When epsilon-triiron nitride is calculated with DFT-PBEsol, the unit cell volume (Z = 2) is 76.94 Å³.

When Li2CoO3 in Fddd is calculated with r2SCAN+U, the unit cell volume (Z = 16) is 761.3 Å³.

We ran rVV10 on WTi$_{2}$S$_{5}$Te in #156 and found that its unit cell volume is 182.7 Å³ and its number of atoms in the cell is 9.

When C$_{15}$H$_{15}$NO$_{5}$ in #2 is calculated with r2SCAN+rVV10, the unit cell volume is 644.4 Å³ and the number of atoms in the cell is 72.

When Sc$_{2}$GaSn$_{3}$ in #141 is calculated with DFT (r2SCAN), the unit cell volume (Z = 4) is 530.6 Å³.

When scheelite-type LuLF is calculated with DFT (r2SCAN), the unit cell volume is 274.3 Å³, the number of atoms in the cell is 24 and the volume per atom is 11.43 Å³.

We ran DFT-PBEsol on CaLaPd$_{2}$As$_{2}$ in #12 and found that its unit cell volume is 254.3 Å³ and its number of formula units Z is 2.

We ran SevenNet-0 (machine-learned potential) on Ta2NbC3 in Amm2 and found that its unit cell volume (Z = 2) is 140.6 Å³ and its volume per atom is 11.71 Å³.

When C$_{14}$H$_{10}$N$_{4}$ in #2 is calculated with r2SCAN+D3(BJ), the unit cell volume is 262.6 Å³ and the number of atoms in the cell is 28.

When CdZnSeTe in #25 is calculated with rev-vdW-DF2, the unit cell volume is 117.6 Å³ and the number of formula units Z is 1.

We ran PET-OMat-S (machine-learned potential) on MgBe$_{2}$ZnSe$_{3}$S in #8 and found that its unit cell volume is 323.9 Å³ and its number of formula units Z is 2.

We ran PBE+D3(BJ) on AlB$_{3}$N$_{4}$ in #44 and found that its unit cell volume (Z = 2) is 157.7 Å³.